According to r²SCAN, PdGaTe4 (space group P-1) (remark: doubtful: this method may have relaxed the cell to another structure than the given one) has a near-Fermi-level density of states (DOS, window half-width ≈ 0.4 eV) of 0.458 states/eV per atom and a highest Γ-point phonon frequency of the simulation cell of 175.0 cm-1.
According to r2SCAN+rVV10, BaB₂Se₄ (space group No. 9) has an average phonon frequency of the Ba atoms of 71 cm-1, an average phonon frequency of the B atoms of 587 cm-1 and an average phonon frequency of the Se atoms of 154 cm-1.